At the G0W0@r²SCAN, before the exciton level, C16H20B2N2 (space group P-1, #2) shows a theoretical fundamental gap from G0W0 without electron–hole interaction of 3.88 eV.

According to G0W0@r²SCAN, before the exciton, lithium metathiogermanate (space group Cmc21, #36) has a theoretical fundamental gap from G0W0 without electron–hole interaction of 4.31 eV.

At the G0W0@r²SCAN, before the exciton level, 3C-silicon carbide (space group F-43m, #216) shows a theoretical fundamental gap from G0W0 without electron–hole interaction of 2.57 eV.

According to G0W0@r²SCAN, before the exciton, ZnGeTeO6 (space group P312) has a theoretical fundamental gap from G0W0 without electron–hole interaction of 4.58 eV.